DFT results

cubic Rb2AgSbCl6 | DFT-PBEsol | conventional cell volume (Z = 4): 1159 Å³